Simulation summary

| Crystal | Space group | Theory | Result |
|---|---|---|---|
| ScTi3Rh4 | P4/mmm | DFT (r2SCAN) | ρλ product along the least favorable axis 11.5 ×10⁻¹⁶ Ω m² |
| SrY3S4 | Cmmm | DFT (r2SCAN) | ρλ product along the least favorable axis 16.9 ×10⁻¹⁶ Ω m² |
| ZrAg2 | Cmcm | DFT (r2SCAN) | ρλ product along the least favorable axis 44.2 ×10⁻¹⁶ Ω m² |
| Mg2FeNi5B2 | P4/mbm | DFT (r2SCAN) | ρλ product along the least favorable axis 17.4 ×10⁻¹⁶ Ω m²; charge-current spin polarization P_j 20 % |
| Sc5Pd4Sn | P4/mmm | DFT (r2SCAN) | ρλ product along the least favorable axis 22.5 ×10⁻¹⁶ Ω m² |
| Zr2Se3 | C2/m | DFT (r2SCAN) | ρλ product along the least favorable axis 26.7 ×10⁻¹⁶ Ω m² |
| La2Ir3ZnAl4 | P-4m2 | DFT (r2SCAN) | ρλ product along the least favorable axis 22.4 ×10⁻¹⁶ Ω m² |
| MgIr4Zn2Sn | P4/mmm | DFT (r2SCAN) | ρλ product along the least favorable axis 13.3 ×10⁻¹⁶ Ω m² |
| LaScMgGe2 | I-4m2 | DFT (r2SCAN) | ρλ product along the least favorable axis 44.3 ×10⁻¹⁶ Ω m² |
| Ag3Zn2Al | Cmmm | DFT (r2SCAN) | ρλ product along the least favorable axis 13.3 ×10⁻¹⁶ Ω m² |
| Sc8PtCu2 | C2/m | DFT (r2SCAN) | ρλ product along the least favorable axis 63.9 ×10⁻¹⁶ Ω m² |
| ZrTa2AlC2 | P6_3/mmc | DFT (r2SCAN) | ρλ product along the least favorable axis 50.3 ×10⁻¹⁶ Ω m² |
| Ca3Zn7Ga4 | C2/m | DFT (r2SCAN) | ρλ product along the least favorable axis 20.8 ×10⁻¹⁶ Ω m² |
| Ti5Mo4Pd | P4/mmm | DFT (r2SCAN) | ρλ product along the least favorable axis 15.2 ×10⁻¹⁶ Ω m² |
| TmAu | Cmcm | DFT (r2SCAN) | ρλ product along the least favorable axis 16.9 ×10⁻¹⁶ Ω m² |
| LaMgIr | P-62m | DFT (r2SCAN) | ρλ product along the least favorable axis 29.2 ×10⁻¹⁶ Ω m² |
| Ni5As | C2/m | DFT (r2SCAN) | ρλ product along the least favorable axis 11.1 ×10⁻¹⁶ Ω m²; charge-current spin polarization P_j 49 % |
| Ag5Al7 | Pmm2 | DFT (r2SCAN) | ρλ product along the least favorable axis 14.3 ×10⁻¹⁶ Ω m² |
| Mg4Ag15Al | P4/mmm | DFT (r2SCAN) | ρλ product along the least favorable axis 10.6 ×10⁻¹⁶ Ω m² |
| Mg4CuAu3 | R-3m | DFT (r2SCAN) | ρλ product along the least favorable axis 10.4 ×10⁻¹⁶ Ω m² |
| Ca3Ni2In3 | C2/m | DFT (r2SCAN) | ρλ product along the least favorable axis 26.0 ×10⁻¹⁶ Ω m² |
| Hf3Rh2CuAl3 | P-62m | DFT (r2SCAN) | ρλ product along the least favorable axis 78.0 ×10⁻¹⁶ Ω m² |
| Ca2LaIr2 | Immm | DFT (r2SCAN) | ρλ product along the least favorable axis 29.6 ×10⁻¹⁶ Ω m² |
| Y2PtAu3 | Pmm2 | DFT (r2SCAN) | ρλ product along the least favorable axis 19.3 ×10⁻¹⁶ Ω m² |